formula & method & result \\
\hline
CdTe(110) with a Bi$_{2}$Al$_{4}$O$_{9}$(100) overlayer & r2SCAN+rVV10 with HSE06 band edges & VBM of Bi$_{2}$Al$_{4}$O$_{9}$ relative to CdTe -0.312 eV; CBM of Bi$_{2}$Al$_{4}$O$_{9}$ relative to CdTe 2.26 eV \\
Pb$_{2}$ZrTiO$_{6}$(110) [perovskite (100)] with a monoclinic Al$_{2}$O$_{3}$(100) overlayer & r2SCAN+rVV10 with HSE06 band edges & VBM of Al$_{2}$O$_{3}$ relative to Pb$_{2}$ZrTiO$_{6}$ -0.760 eV \\
hexagonal Si$_{3}$N$_{4}$(10$\bar{1}$0) with a cubic GeTe(100) overlayer & r2SCAN+rVV10 with HSE06 band edges & VBM of GeTe relative to Si$_{3}$N$_{4}$ 1.82 eV; CBM of GeTe relative to Si$_{3}$N$_{4}$ -3.69 eV \\
hexagonal MoS$_{2}$(0001) with an InP(111)B overlayer & r2SCAN+rVV10 with HSE06 band edges & VBM of InP relative to MoS$_{2}$ 0.871 eV; CBM of InP relative to MoS$_{2}$ 0.807 eV \\
Pnma GeSe(100) on Pmc21 ScAlN2(100) [wurtzite (11-20)] & r2SCAN+rVV10 with HSE06 band edges & VBM of GeSe relative to ScAlN$_{2}$ 1.55 eV; CBM of GeSe relative to ScAlN$_{2}$ -1.33 eV \\
RbCl(100) with a Sc$_{2}$O$_{2}$S(0001) overlayer & r2SCAN+rVV10 with HSE06 band edges & VBM of Sc$_{2}$O$_{2}$S relative to RbCl 1.62 eV; CBM of Sc$_{2}$O$_{2}$S relative to RbCl -1.43 eV \\
CsS(101) with a ZnCl$_{2}$(010) overlayer, fit 2 & r2SCAN+rVV10 with HSE06 band edges & VBM of ZnCl$_{2}$ relative to CsS -3.09 eV; CBM of ZnCl$_{2}$ relative to CsS -0.229 eV \\
Fddd Sc2Te3(001) on P4mm BaTiO3(110) & r2SCAN+rVV10 with HSE06 band edges & VBM of Sc$_{2}$Te$_{3}$ relative to BaTiO$_{3}$ 3.01 eV; CBM of Sc$_{2}$Te$_{3}$ relative to BaTiO$_{3}$ 0.0539 eV \\